Computed values

crystal; space group; method; net magnetic moment μ [μ_B/atom]
Ti₇N₈; P3̄m1; r2SCAN meta-GGA; 0.00